Simulation summary

According to AFQMC on cohesion (against r²SCAN), Be3SiO4 (C222) has a correction by AFQMC to the cohesive energy of -0.10 eV per atom.